Computed values

rVV10 predicts that C2H8N2 (space group P21/c) (P = 2 GPa) has an electron effective mass of 0.59 m_0.

r2SCAN with HSE06 band edges predicts that Hf-site Al (AlHf) in HfO2 (space group Pca21) (remark: further charges may be stable) has a ZPL position for electron capture by a center of charge 0 of 5.04 eV, a Franck–Condon shift for electron capture at charge 0 of 1.31 eV, an avg. phonon energy (e⁻ capture at q = 0) of 54 meV, a lower bound on the electron–phonon coupling strength (Huang–Rhys S) for electron capture at defect charge 0 of 24.4, a classical energy barrier to non-radiative electron capture by the defect in charge state 0 of 2.66 eV and a peak photon energy emitted if electron capture by the 0 charge state is radiative of 3.73 eV.

r²SCAN predicts that ScGe2TaO8 (space group I-4m2) has an average volume per atom of 11.2 Å3/atom.

r2SCAN+rVV10 gives Y6CTe5 (space group C2/m) an electric field gradient Vzz at C of 0.27 ×10²¹ V/m² and an electric field gradient asymmetry η at the carbon nucleus of 0.02.

LDA gives the neutral Si vacancy (VSi) in CuNiYSi2 (space group I-4m2) (supercell size: 25 atoms) a DOS within ~0.4 eV of EF of 0.486 states/eV per atom.

r2SCAN+rVV10 gives amorphous Si0.88H0.12 (ρ = 2.144 g/cm³) (remark: a learned potential made the glass; this method failed its lab check; its conductivities tend to be low) a thermal conductivity (Allen-Feldman, 100 K) of 0.376 W/m·K, a thermal conductivity (Allen-Feldman, 150 K) of 0.488 W/m·K, a thermal conductivity (Allen-Feldman, 200 K) of 0.552 W/m·K, a thermal conductivity (Allen-Feldman, 250 K) of 0.591 W/m·K, a thermal conductivity (Allen-Feldman, 400 K) of 0.641 W/m·K and a thermal conductivity (Allen-Feldman, 500 K) of 0.655 W/m·K.

r2SCAN with HSE06 band edges gives ZrO2 with a largely disordered Be3Sc overlayer, interfacial oxygen 7 nm⁻² (remark: a learned potential made the glass; doubtful) a p-SBH of 4.409 eV.

GGA-PBEsol gives a (001) film of Co2Zr2Sc3 (slab thickness of about 15 Å, surface indexed in the ordered cell) a calculated Eg of 0.00 eV.